Simulation summary

r2SCAN gives Hf3Zr3CoGa2 [#189] a total spin moment of 1.0 μB/formula unit.

PBE predicts that YMn2Ge2C [#123] (remark: another spin order may be lower) has a net moment per formula unit of 1.36 μB.

r2SCAN gives La5NdAl6O18 [#150] (remark: 4f moments left out) a total magnetic moment of 0.00 μB/formula unit.

r2SCAN predicts that In2AlP3 [I-4m2] has a net moment of 0.00 μB/formula unit.

LDA predicts that H4FeMnO4 [#10] (remark: not the ground state) has a net magnetic moment of 9.00 μB/formula unit.

HSE06 gives Ba3WO6 [#87] a magnetic moment per formula unit of 0.00 μB.

r2SCAN predicts that Sr5Ta6O20 [#2] has a total magnetic moment per formula unit of 0.00 μB.

r2SCANh gives RbNaMoO4 [#33] a magnetic moment of 0.00 μB per formula unit.

r2SCAN predicts that Mg2Hf3N4 [#166] has a total magnetic moment per formula unit of 0.00 μB.

PBE predicts that CoFePtNi [Pmmm] has a total magnetic moment of 5.70 μB per formula unit.

r2SCAN predicts that Ti5O [#15] has a net magnetic moment of 0.00 μB per formula unit.

r2SCAN predicts that Na2TaAsO6 [#225] has a net moment of 0.00 μB per formula unit.

r2SCAN predicts that ZrTa2Ge3 [#187] (remark: the magnetic order is undecided) has a net magnetic moment of 1.14 μB per formula unit.

r2SCAN+rVV10 gives C8N2F4 [#5] a net moment of 0.00 μB/formula unit.

LDA predicts that Ni6FeSb [#65] (remark: another spin order may be lower) has a net magnetic moment of 3.84 μB per formula unit.

optB88-vdW predicts that C15 HfZn2 [#227] has a total spin moment of 0.70 μB per formula unit.

PBE gives FeCo2Ni2 [#12] (remark: another spin order may be lower) a magnetic moment per formula unit of 7.19 μB.

HSEsol gives Pb7GeO16 [#71] a net magnetic moment per formula unit of 0.00 μB.

r2SCAN predicts that Fe2Co3 [#166] has a magnetic moment of 11.28 μB per formula unit.

r2SCAN predicts that Cr3Au5 [Cmmm] (remark: not the ground state) has a net moment of 12.78 μB/formula unit.

r2SCAN gives NaRaSF [#166] a magnetic moment of 0.00 μB/formula unit.

AM05+SOC predicts that Mo3VSe8 [#187] has a total spin moment per formula unit of 0.83 μB.

r2SCAN predicts that Na5InS4 [#11] has a magnetic moment of 0.00 μB per formula unit.

r2SCAN predicts that Ag6Zn2Si [P-62m] has a total spin moment per formula unit of 0.00 μB.